DFT results

Compound; Space group; Functional; Remark; Mean nearest-neighbour (NN) distance of lithium for a coordination number of 5 [angstrom]
Na₃LiH₁₂Si₈O₂₄; P1; DFT (r2SCAN); doubtful: a label or description may not fit the structure that was computed; 2.158